* Li2TaNbO6 (space group R3), substitutional nitrogen on the oxygen site (N_O), Wyckoff position 9b at (0.05, 0.7, 0.28): r²SCAN with HSE06 band edges ZPL (e⁻ capture at q = 0) 3.11 eV, relaxation energy for electron capture in charge state 0 1.24 eV, average phonon energy for electron capture in charge state 0 64 meV, S (Huang–Rhys, lower bound) for e⁻ capture at q = 0 19.4, classical barrier for electron capture by multiphonon emission at a center of charge 0 0.70 eV, emission maximum assuming radiative electron capture by a center of charge 0 1.87 eV
* half-Heusler TiRhBi: TPSSh calculated smallest valence-to-conduction band gap at the same k-point 2.017 eV
* Ba8PtO2 (space group C2/m): r²SCAN+rVV10 zz component of the O electric-field-gradient tensor in its principal axis system -0.76 ×10²¹ V/m², EFG asymmetry (O) 0.13, O quadrupolar coupling constant C_Q (absolute value) 0.473 MHz, highest O NQR frequency 0.141 MHz
* Sc3Co2Al4 (space group P-6), spin polarisation off: MS0 density of electronic states g(E) within roughly 0.2 eV on either side of the Fermi level 0.431 states/eV per atom, E − E(FM start) 119.5 meV per Co atom
* CaFeAl4 (space group Pmma): r2SCAN calculated energy band gap 0.0 eV
* Mg3Al4Ge2 (space group P-62m): r2SCAN zz component of the Mg electric-field-gradient tensor in its principal axis system 0.17 ×10²¹ V/m², EFG asymmetry (Mg) 0.66, Mg quadrupolar coupling constant C_Q (absolute value) 0.805 MHz, highest Mg NQR frequency 0.225 MHz, zz component of the Ge electric-field-gradient tensor in its principal axis system -1.45 ×10²¹ V/m², EFG asymmetry (Ge) 0.00
* Sc0.25Mn0.75B2 (space group P6/mmm), randomly mixed alloy: r2SCAN mixing enthalpy 31.9 meV/atom, regular-solution interaction parameter 0.510 eV per shared site, crystal density 4.82 g/cm3, relative excess volume V^E/V_Vegard 1.3 %
* ScNiIn (space group Pmma): r2SCAN average QTAIM charge of Sc 1.51 e, average QTAIM charge of Ni -1.14 e, average QTAIM charge of In -0.37 e
* KMnBi (space group P4/nmm): r²SCAN + SOC magnetocrystalline anisotropy constant 2.98 MJ/m³, E_MCA 1.7 meV per magnetic atom
* KLi3SiS4 (space group P-1): r2SCAN shortest Si–S bond length 2.10 Å, shortest Li–S bond length 2.38 Å, shortest K–S bond length 3.20 Å
* TiCo5Al4 (space group P4/mmm), uniaxially strained by +2% along [110]: SevenNet-l3i5 (machine-learned potential) strain energy per atom 2.894 meV/atom, axial stress under uniaxial loading (tensile positive) 3.874 GPa
* indium monophosphide, B_i migration, zinc-blende, 3+ charge state: r2SCAN (remark: The lowest form's or the saddle's largest moves, in the smaller cell and then in HSE06, add up to over 0.8 Å, so HSE06's value is less sure) energy barrier for migration in three dimensions 1.16 eV